crystal, space group, method, result
NaLa2PtO6, P21/c, r2SCAN meta-GGA, states at the Fermi level per eV per atom of its element (La 5d) 0.066; states at the Fermi level per eV per atom of its element (La 4f) 0.020; states at the Fermi level per eV per atom of its element (Pt 5d) 1.14; states at the Fermi level per eV per atom of its element (O 2p) 0.29
V2Ir5Pd, Amm2, r2SCAN meta-GGA, states at the Fermi level per eV per atom of its element (V 3d) 0.54; states at the Fermi level per eV per atom of its element (Ir 5d) 0.45; states at the Fermi level per eV per atom of its element (Pd 4d) 0.38
Sc2Zr4Ti, R3m, r2SCAN meta-GGA, states at the Fermi level per eV per atom of its element (Sc 3d) 0.99; states at the Fermi level per eV per atom of its element (Zr 4d) 0.90; states at the Fermi level per eV per atom of its element (Ti 3d) 0.71
Ta2NiPd9, P4/mmm, r2SCAN meta-GGA, states at the Fermi level per eV per atom of its element (Ta 5d) 0.23; states at the Fermi level per eV per atom of its element (Ni 3d) 2.03; states at the Fermi level per eV per atom of its element (Pd 4d) 0.081
YSc2Ag, Immm, r2SCAN meta-GGA, states at the Fermi level per eV per atom of its element (Y 4d) 1.39; states at the Fermi level per eV per atom of its element (Sc 3d) 1.49; states at the Fermi level per eV per atom of its element (Ag 4d) 0.11
Cs2MgInSb2, Ibam, r2SCAN+rVV10, states at the Fermi level per eV per atom of its element (In 5s) 0.27; states at the Fermi level per eV per atom of its element (In 5p) 0.042; states at the Fermi level per eV per atom of its element (Sb 5s) 0.006; states at the Fermi level per eV per atom of its element (Sb 5p) 0.16
Mg3Al2, Cmmm, r2SCAN meta-GGA, states at the Fermi level per eV per atom of its element (Al 3p) 0.43
Ce2CrN3, Immm, r2SCAN meta-GGA, states at the Fermi level per eV per atom of its element (Ce 5d) 0.17; states at the Fermi level per eV per atom of its element (Ce 4f) 0.83; states at the Fermi level per eV per atom of its element (Cr 3d) 0.15; states at the Fermi level per eV per atom of its element (N 2p) 0.017
Sr4Zn2In, R-3m, r2SCAN meta-GGA, states at the Fermi level per eV per atom of its element (Sr 4d) 0.92; states at the Fermi level per eV per atom of its element (Zn 3d) 0.004; states at the Fermi level per eV per atom of its element (In 5s) 0.073; states at the Fermi level per eV per atom of its element (In 5p) 0.27
Ba2Ni2Sb2N, C2/m, r2SCAN meta-GGA, states at the Fermi level per eV per atom of its element (Ba 5d) 0.24; states at the Fermi level per eV per atom of its element (Ni 3d) 0.73; states at the Fermi level per eV per atom of its element (Sb 5s) 0.027; states at the Fermi level per eV per atom of its element (Sb 5p) 0.46; states at the Fermi level per eV per atom of its element (N 2p) 0.63
Sr2Pt3InAl4, P-4m2, r2SCAN meta-GGA, states at the Fermi level per eV per atom of its element (Sr 4d) 0.57; states at the Fermi level per eV per atom of its element (Pt 5d) 0.28; states at the Fermi level per eV per atom of its element (In 5s) 0.038; states at the Fermi level per eV per atom of its element (In 5p) 0.27; states at the Fermi level per eV per atom of its element (Al 3p) 0.57
La10Ga3As3, P-62m, r2SCAN meta-GGA, states at the Fermi level per eV per atom of its element (La 5d) 0.84; states at the Fermi level per eV per atom of its element (La 4f) 0.083; states at the Fermi level per eV per atom of its element (Ga 4s) 0.017; states at the Fermi level per eV per atom of its element (Ga 4p) 0.76; states at the Fermi level per eV per atom of its element (As 4s) 0.016; states at the Fermi level per eV per atom of its element (As 4p) 0.082
Sc3Rh3Ge2Si, P-62m, r2SCAN meta-GGA, states at the Fermi level per eV per atom of its element (Sc 3d) 0.33; states at the Fermi level per eV per atom of its element (Rh 4d) 0.40; states at the Fermi level per eV per atom of its element (Ge 4s) 0.022; states at the Fermi level per eV per atom of its element (Ge 4p) 0.14; states at the Fermi level per eV per atom of its element (Si 3p) 0.25
ScMg2Al, Cmcm, r2SCAN meta-GGA, states at the Fermi level per eV per atom of its element (Sc 3d) 1.28; states at the Fermi level per eV per atom of its element (Al 3p) 0.36
BaCu2Sb4, Fddd, r2SCAN+rVV10, states at the Fermi level per eV per atom of its element (Ba 5d) 0.28; states at the Fermi level per eV per atom of its element (Cu 3d) 0.094; states at the Fermi level per eV per atom of its element (Sb 5s) 0.035; states at the Fermi level per eV per atom of its element (Sb 5p) 0.32
Hf6O, R-3, r2SCAN meta-GGA, states at the Fermi level per eV per atom of its element (Hf 5d) 0.27; states at the Fermi level per eV per atom of its element (O 2p) 0.006
MgAg2Zn2, C2/m, r2SCAN meta-GGA, states at the Fermi level per eV per atom of its element (Ag 4d) 0.030; states at the Fermi level per eV per atom of its element (Zn 3d) 0.004
Ni8Ga, I4/mmm, r2SCAN meta-GGA, states at the Fermi level per eV per atom of its element (Ni 3d) 0.91; states at the Fermi level per eV per atom of its element (Ga 4s) 0.077; states at the Fermi level per eV per atom of its element (Ga 4p) 0.17
Zr5GaSi3, P63/mcm, r2SCAN meta-GGA, states at the Fermi level per eV per atom of its element (Zr 4d) 0.84; states at the Fermi level per eV per atom of its element (Ga 4s) 0.009; states at the Fermi level per eV per atom of its element (Ga 4p) 0.37; states at the Fermi level per eV per atom of its element (Si 3p) 0.16
Sc3RuGa3Si2, P-62m, r2SCAN meta-GGA, states at the Fermi level per eV per atom of its element (Sc 3d) 0.37; states at the Fermi level per eV per atom of its element (Ru 4d) 0.27; states at the Fermi level per eV per atom of its element (Ga 4s) 0.019; states at the Fermi level per eV per atom of its element (Ga 4p) 0.11; states at the Fermi level per eV per atom of its element (Si 3p) 0.099
Ca2AuGa, P21/m, r2SCAN meta-GGA, states at the Fermi level per eV per atom of its element (Ca 3d) 0.48; states at the Fermi level per eV per atom of its element (Au 5d) 0.094; states at the Fermi level per eV per atom of its element (Ga 4s) 0.030; states at the Fermi level per eV per atom of its element (Ga 4p) 1.22
Sc5Pt6In, Immm, r2SCAN meta-GGA, states at the Fermi level per eV per atom of its element (Sc 3d) 0.44; states at the Fermi level per eV per atom of its element (Pt 5d) 0.24; states at the Fermi level per eV per atom of its element (In 5s) 0.081; states at the Fermi level per eV per atom of its element (In 5p) 0.47
WFe2Ni, I-4m2, r2SCAN meta-GGA, states at the Fermi level per eV per atom of its element (W 5d) 0.46; states at the Fermi level per eV per atom of its element (Fe 3d) 0.65; states at the Fermi level per eV per atom of its element (Ni 3d) 0.29
LaYAl6, R3m, r2SCAN meta-GGA, states at the Fermi level per eV per atom of its element (La 5d) 0.37; states at the Fermi level per eV per atom of its element (La 4f) 0.085; states at the Fermi level per eV per atom of its element (Y 4d) 0.47; states at the Fermi level per eV per atom of its element (Al 3p) 0.22